First-principles data

Formula & Symmetry & Functional & n(0) & Electronic dielectric constant & Real part of the complex refractive index at 589 nm & Birefringence Δn at long wavelengths & Birefringence value (Δn) at λ = 589 nm & ν$_{d}$ \\
\hline
C$_{10}$H$_{12}$IN$_{3}$O$_{6}$S & #11 & r2SCAN+rVV10 shifted to the HSE06 gap & 1.85 & 3.41 & 1.93 & 0.416 & 0.513 & 12 \\
Ba$_{2}$Cd(HPO$_{4}$)$_{2}$(H$_{2}$PO$_{4}$)$_{2}$ & #14 & r2SCAN shifted to the HSE06 gap & 1.63 & 2.64 & 1.64 & 0.035 & 0.036 & 77 \\
Co$_{2}$Te$_{3}$O$_{7}$(SeO$_{3}$) & #62 & r2SCAN+U shifted to the HSE06 gap & 2.08 & 4.31 & 2.15 & 0.121 & 0.141 & 21 \\
C12H15NO2 & P21 & r2SCAN+rVV10 shifted to the HSE06 gap & 1.71 & 2.94 & 1.74 & 0.215 & 0.240 & 33 \\